amorphous Ti40Ta35Y25 oxide by r2SCAN+rVV10 (remark: a learned potential made the glass) → ρ 5.879 g/cc, E 108.888 GPa, average cation coordination 5.965, bond length averaged over all bonds 2.066 Å, energy of formation -3.348 eV per atom
BiAsO4 (P21/m, no. 11) by r2SCAN+rVV10 → mass density 6.67 g/cc, formation energy ΔEcp relative to the most competing phases 29 meV atom⁻¹, cohesive energy of the solid 4.31 eV per atom [experiment: BiAsO4 (rooseveltite, monazite type, P21/c): density 6.86 g/cm³]
double perovskite Ba2MgWO6 by DFT-r2SCAN → mass density 7.21 g/cc, formation energy ΔEcp relative to the most competing phases -54 meV atom⁻¹, cohesive energy of the solid 6.08 eV per atom
GeSb2Se5 (R-3m, no. 166) by r2SCAN+rVV10 → mass density 5.89 g/cc, formation energy ΔEcp relative to the most competing phases 174 meV atom⁻¹, cohesive energy of the solid 3.01 eV per atom, N(EF) 0.18 per eV per atom
Ba-In-Sn compound Ba3In4Sn4 (Immm, no. 71) by DFT-r2SCAN (remark: elastically unstable) → mass density 6.18 g/cc
Cu3Nb2N3S (P1, no. 1) by r2SCAN+rVV10 → mass density 6.97 g/cc, formation energy ΔEcp relative to the most competing phases 85 meV atom⁻¹, cohesive energy of the solid 5.49 eV per atom, N(EF) 0.23 per eV per atom
amorphous B25P10.7O64.3 by r2SCAN+rVV10 (remark: a learned potential made the glass) → ρ 2.24 g/cc
amorphous Sb21S65Te14 by r2SCAN+rVV10 (remark: a learned potential made the glass) → ρ 3.83 g/cc
Ho2S3 (holmium sulfide) (Pnma, no. 62) by HSE06+D3 → mass density 7.02 g/cc, formation energy ΔEcp relative to the most competing phases -63 meV atom⁻¹ [experiment: Ho2S3 (monoclinic, P21/m): density 6.07 g/cm³]
Y3Ni2Si4 (C2/m) by DFT-r2SCAN → mass density 5.17 g/cc
Cd2Sn2SbP3 (C2, no. 5) by r2SCAN+rVV10 → mass density 5.16 g/cc, formation energy ΔEcp relative to the most competing phases 25 meV atom⁻¹, cohesive energy of the solid 2.99 eV per atom
amorphous Fe72B28 by DFT-r2SCAN (remark: a learned potential made the glass) → ρ 7.183 g/cc, average coordination number 11.98, bond length averaged over all bonds 2.421 Å, energy of formation -0.014 eV per atom
amorphous Si25.7Zr5.1Al3O66.2 by r2SCAN+rVV10 (remark: a learned potential made the glass) → ρ 2.658 g/cc, E 68.245 GPa, average cation coordination 4.193, bond length averaged over all bonds 1.707 Å, energy of formation -3.050 eV per atom
PtAu2Ag4 (Cmmm) by DFT-PBEsol → mass density 14.51 g/cc, mean nearest-neighbour distance 2.742 Å, cell length a 4.212 Å, lattice parameter c 2.778 Å, average distance from the Ag site to the atoms in its nearest-neighbour shell 2.853 Å
Na2PdBr6 (sodium palladium bromide) (P21/c, no. 14) by r2SCAN+rVV10 → mass density 4.44 g/cc, formation energy ΔEcp relative to the most competing phases -17 meV atom⁻¹, cohesive energy of the solid 2.71 eV per atom
V2MoO7 (vanadium molybdenum oxide) (P21/c, no. 14) by r2SCAN+U+rVV10 → mass density 4.79 g/cc, formation energy ΔEcp relative to the most competing phases 33 meV atom⁻¹
amorphous Hf14.7Y8.5Al7.7Zr5.9O58.8N4.4 by r2SCAN+rVV10 (remark: a learned potential made the glass) → ρ 6.84 g/cc
amorphous Si17.1P9.5Ti5.1O68.3 by r2SCAN+rVV10 (remark: a learned potential made the glass) → ρ 2.48 g/cc
rhombohedral Sb2Te3 by vdW-DF-cx → mass density 6.53 g/cc, formation energy ΔEcp relative to the most competing phases -31 meV atom⁻¹, N(EF) 0.00 per eV per atom [experiment: density 6.57 g/cm³]
C4H5N3Se5 (P-1) by rVV10 → mass density 3.056 g/cc, mean nearest-neighbour distance 1.433 Å, cell length a 7.428 Å, unit-cell edge length b 8.008 Å, lattice parameter c 10.06 Å, average distance from the Se site to the atoms in its nearest-neighbour shell 1.711 Å
amorphous Sn19.4Zn13.2Al6.2O61.2 by r2SCAN+rVV10 (remark: a learned potential made the glass) → ρ 5.91 g/cc
Be2Ga4Sn2SiO14 (P31, no. 144) by DFT-HSE06 → mass density 5.93 g/cc, formation energy ΔEcp relative to the most competing phases 36 meV atom⁻¹
TiTa3Se6 (P6322) by DFT-r2SCAN → mass density 8.60 g/cc
Ag2Ga2SSe3 (C2) by DFT-HSE06 → mass density 5.347 g/cc, mean nearest-neighbour distance 2.412 Å, cell length a 12.35 Å, unit-cell edge length b 6.003 Å, lattice parameter c 5.922 Å, cell angle beta (conventional cell) 118.0 deg
BaSr7Mo8O24 (barium strontium molybdenum oxide) (P2, no. 3) by r2SCAN+U → mass density 6.10 g/cc
YC (yttrium carbide) (P-6m2, no. 187) by DFT-r2SCAN → mass density 5.022 g/cc, mean nearest-neighbour distance 2.555 Å, cell length a 3.601 Å, lattice parameter c 2.971 Å, min. NN distance for Y 2.555 Å
orthorhombic perovskite ScAlO3 by DFT-r2SCAN → mass density 4.30 g/cc, formation energy ΔEcp relative to the most competing phases 14 meV atom⁻¹, cohesive energy of the solid 6.79 eV per atom [experiment: density 4.28 g/cm³ (perovskite)]
Ca2GaBiSb (calcium gallium bismuth antimonide) (Pmmn, no. 59) by r2SCAN+rVV10 → mass density 5.61 g/cc
SiGe3S6Se2 (P1, no. 1) by r2SCAN+D3(BJ) → mass density 3.123 g/cc, mean nearest-neighbour distance 2.214 Å, cell length a 6.059 Å, unit-cell edge length b 6.167 Å, lattice parameter c 8.608 Å, average bond length from Si to its 4 closest atoms 2.176 Å
ordered RuSe0.5S1.5 (R-3, no. 148) by r2SCAN+rVV10 → mass density 6.73 g/cc, formation energy ΔEcp relative to the most competing phases 45 meV atom⁻¹, cohesive energy of the solid 4.87 eV per atom
amorphous Ti19.2Al17O63.8 by r2SCAN+rVV10 (remark: a learned potential made the glass) → ρ 3.64 g/cc
Cu27Pb2Sn24Sb4 (copper lead tin antimonide) (C2/m, no. 12) by DFT-r2SCAN → mass density 8.20 g/cc, formation energy ΔEcp relative to the most competing phases 37 meV atom⁻¹, cohesive energy of the solid 3.46 eV per atom, N(EF) 0.35 per eV per atom